Within PET-OMat-S (machine-learned potential), Ni8CoFe2Mn (No. 123) is found to have a cell volume (Z = 1) of 133.2 Å³. SrBa3 (No. 12) was studied in DFT-r2SCAN, where its cell volume equals 1036 Å³ and its number of formula units Z equals 4. ThYH6 (No. 200) was studied in DFT-PBE, where its cell volume (Z = 1) equals 76.40 Å³ and its volume per atom equals 9.550 Å³. Within GFN1-xTB (tight binding), Ni3CoSi8 (No. 166) is found to have a cell volume (hexagonal axes, Z = 3) of 523.6 Å³. ZnO (No. 136) was studied in DFT-r2SCAN, where its cell volume equals 99.12 Å³ and its number of formula units Z equals 4. Na2Sc2Sb2O (I4/mmm) was studied in DFT-r2SCAN, where its cell volume (Z = 2) equals 315.6 Å³ and its volume per atom equals 22.54 Å³. Within DFT-PBEsol, Zn2Hg3Se5 (No. 44) is found to have a cell volume of 520.5 Å³ and a number of formula units Z of 2. Within DFT (LDA), Se (No. 152) is found to have a cell volume (3 atoms) of 70.65 Å³. Within r²SCAN+D3(BJ), W3NbTe8 (No. 6) is found to have a cell volume of 308.4 Å³ and a number of atoms in the cell of 12. CoIr2Nb (No. 38) was studied in DFT-PBEsol, where its cell volume (16 atoms) equals 220.3 Å³ and its volume per atom equals 13.77 Å³. C14 HfAl2 (P63/mmc) was studied in optB88-vdW, where its cell volume equals 206.6 Å³ and its number of atoms in the cell equals 12. SnCs2GeS4 (No. 14) was studied in r²SCAN+rVV10, where its cell volume equals 1075 Å³, its number of formula units Z equals 4 and its volume per atom equals 33.59 Å³.